Simulation summary

Compound  Space group  System  Method  Result
Hf₂Ir₂Co₂InGa  P4̄m2, No. 115  -2% biaxial strain in the (001) plane  PBEsol+DMFT  largest long-lived d-shell local moment in the paramagnetic state 0.629 μ_B; largest unscreened (instantaneous) d-shell local moment 1.489 μ_B; m*/m_band 1.940
CrRhNi₂  I4̄m2, No. 119  -  PBEsol+DMFT  largest long-lived d-shell local moment in the paramagnetic state 1.356 μ_B; largest unscreened (instantaneous) d-shell local moment 2.483 μ_B; m*/m_band 2.082
Fe₆Cu₃PdNi₂  P4/mmm, No. 123  -2.25% biaxial strain in the (001) plane  PBEsol+DMFT  largest long-lived d-shell local moment in the paramagnetic state 2.273 μ_B; largest unscreened (instantaneous) d-shell local moment 2.596 μ_B
YRh2Si2  I4/mmm  -  PBEsol+DMFT  largest long-lived d-shell local moment in the paramagnetic state 0.000 μ_B; largest unscreened (instantaneous) d-shell local moment 1.177 μ_B; m*/m_band 1.041